{"compound": "MnVO4", "space_group": "C2/c", "method": "DFT (r2SCAN)", "bulk modulus B0 [GPa]": 74}
{"compound": "HfTiO4", "space_group": "P-42_1m", "method": "DFT-PBEsol", "average high-frequency dielectric constant": 6.154, "directionally averaged long-wavelength refractive index": 2.481, "extraordinary minus ordinary refractive index": 0.141, "measured": "HfTiO4 (orthorhombic, Pbcn): refractive index = 2.08 (film, at 550 nm, as deposited, XPS Hf:Ti 0.48:0.52)"}